Simulation summary

Task: estimate the r2SCAN+rVV10 with independent particles and r2SCAN+rVV10's gap, at 2000 nm result for CsYZnTe<sub>3</sub> (space group Cmcm, orthorhombic) (gap: own, wavelength: 2000, thickness: 500).
Answer: real part of the complex refractive index at 2000 nm 2.63 and optical birefringence at 2000 nm 0.191